[r2SCAN] AuHgLaCaO4 in P2/m, No. 10: magnetic moment per formula unit = 0.00 μB
[r2SCAN+rVV10] TiK2S3 in Cmcm, No. 63: magnetic moment = 0.00 μB per formula unit
[vdW-DF-cx] ScTe5 in Cmcm: net moment = 0.00 μB/formula unit
[r2SCAN] TiRuSi in Ima2: magnetic moment per formula unit = 0.00 μB
[r2SCAN0] Sr16Si7O32N in P1, No. 1 (remark: the magnetic order is undecided): total magnetic moment = 1.00 μB per formula unit
[HSE06] epsilon-silver vanadium oxide: total spin moment per formula unit = 0.00 μB
[PBE+U] ZnGd3Ge2 in Pnma, No. 62 (remark: another spin order may be lower): magnetic moment per formula unit = 22.48 μB
[r2SCAN] WEuC2 in Pnma, No. 62: total spin moment per formula unit = 6.74 μB
[r2SCAN] Pd2Sr3As2 in Immm, No. 71: total magnetic moment = 0.00 μB/formula unit
[PBEsol] MoRbPO5Cl in P4/nmm, No. 129 (remark: other calculations of this phase find no net moment): magnetic moment = 1.00 μB per formula unit
[r2SCAN] LiScZnP2 in P3m1: magnetic moment per formula unit = 0.00 μB
[HSE06] Ni2Pd4Ti2B in I4/mmm, No. 139 (remark: another spin order may be lower): net moment = 3.04 μB/formula unit
[r2SCAN] Ir2Mg3P2 in C2/m, No. 12: total spin moment per formula unit = 0.00 μB
[r2SCAN] Sn2MnLa6S14 in P3, No. 143 (remark: the magnetic order is undecided): total spin moment = 5.00 μB/formula unit
[r2SCAN] Rh6ErGe4 in P-6m2, No. 187 (remark: 4f moments left out): total spin moment = 0.00 μB/formula unit
[PBE] Ni8PdPtFe2 in Pm, No. 6 (remark: another spin order may be lower): net magnetic moment per f.u. = 11.39 Bohr magnetons